Computed values

With DFT-r2SCAN, we obtain for tetragonal CsSnClIBr [No. 123] a cell volume of 822.2 Å³, a number of formula units Z of 4 and a volume per atom of 41.11 Å³.